Calculated properties

Rb2MnZr3S8 in R3m / r²SCAN+rVV10 / net magnetic moment: 0.00 μB/atom